{"compound": "HgHfV₂O₈", "space_group": "I4̄, #82", "method": "r2SCAN+U", "cell volume V (24 atoms) [Å³]": 270.0}
{"compound": "fluorite-type LuH₂", "method": "vdW-DF-cx", "cell volume (12 atoms) [Å³]": 123.0}
{"compound": "KAuIn3", "space_group": "I4mm", "method": "r2SCAN meta-GGA", "conventional cell volume (Z = 2) [Å³]": 277.5}
{"compound": "Mn₃Ir", "space_group": "Cmcm, #63", "method": "r2SCAN meta-GGA", "cell volume [Å³]": 449.3, "number of atoms in the cell": 32, "volume per atom [Å³]": 14.04}